Al2Pt3Y [P63/mmc]
functional: r2SCAN
volume of the conventional unit cell (Z = 2): 205.1 Å³

AlNb [Cmcm]
functional: vdW-DF3-opt2
volume of the conventional unit cell (Z = 4): 135.0 Å³

bismuth selenoiodide (BiSeI) [Pnma]
functional: r2SCAN
volume of the conventional unit cell: 420.7 Å³
number of atoms in the cell: 12

Ir2Si [Fm-3m]
functional: HSE06
volume of the conventional unit cell (12 atoms): 174.9 Å³

InBAsSb [Pmm2]
functional: MACE-MPA-0 (machine-learned potential)
volume of the conventional unit cell: 91.27 Å³
number of formula units Z: 1
volume per atom: 22.82 Å³

Re2C [P63/mmc]
functional: r2SCAN
volume of the conventional unit cell (6 atoms): 69.00 Å³

LuSmO2I2 [P4mm]
functional: r2SCAN
volume of the conventional unit cell: 148.1 Å³
number of formula units Z: 1
volume per atom: 24.68 Å³

MgBaSiSe4 [Ama2]
functional: r2SCAN+rVV10
volume of the conventional unit cell: 805.0 Å³
number of formula units Z: 4

GeSn6C [R3m]
functional: PBEsol
volume of the conventional unit cell (hexagonal axes): 696.4 Å³
number of formula units Z: 3

V2NbHfC4 [P2/m]
functional: PET-OMat-S (machine-learned potential)
volume of the conventional unit cell (Z = 1): 83.75 Å³
volume per atom: 10.47 Å³

V12PbAs3 [Fm-3]
functional: PET-MAD-S 1.6 (machine-learned potential)
volume of the conventional unit cell: 871.3 Å³
number of atoms in the cell: 64
volume per atom: 13.61 Å³

ZnAu3 [I4/mmm]
functional: HSE06
volume of the conventional unit cell (8 atoms): 134.6 Å³

cubic pyrochlore cadmium pyroniobate
functional: PET-OMAD-S+D3(BJ) (machine-learned potential)
volume of the conventional unit cell: 1097 Å³
number of atoms in the cell: 88

AuTeBr7 [P1]
functional: rev-vdW-DF2
volume of the conventional unit cell: 295.7 Å³
number of atoms in the cell: 9

Fe4MnKO8 [C2/m]
functional: r2SCAN+U
volume of the conventional unit cell (28 atoms): 344.7 Å³

NbTi [Fd-3m]
functional: LDA
volume of the conventional unit cell (16 atoms): 264.1 Å³
volume per atom: 16.50 Å³

BiY3Te3 [R3m]
functional: PBE
volume of the conventional unit cell (hexagonal axes): 742.6 Å³
number of formula units Z: 3

Al2ScInO6 [Cm]
functional: SevenNet-0 (machine-learned potential)
volume of the conventional unit cell: 237.8 Å³
number of formula units Z: 2

BiSbSe2Te [R3m]
functional: PBEsol+D3(BJ)
volume of the conventional unit cell (hexagonal axes): 408.6 Å³
number of formula units Z: 3

Fe4MgLiP4 [P-3m1]
functional: r2SCAN
volume of the conventional unit cell: 157.8 Å³
number of formula units Z: 1

Na2Se [P4/nmm]
functional: r2SCAN+rVV10
volume of the conventional unit cell: 143.9 Å³
number of formula units Z: 2

CSi3 [P3m1]
functional: PBE
volume of the conventional unit cell: 59.70 Å³
number of atoms in the cell: 4

Sn2PdLa [Pnma]
functional: PET-OMAD-S (machine-learned potential)
volume of the conventional unit cell: 377.8 Å³
number of atoms in the cell: 16

BiSrBaBr [R-3m]
functional: PBEsol
volume of the conventional unit cell (hexagonal axes, Z = 6): 974.2 Å³
volume per atom: 40.59 Å³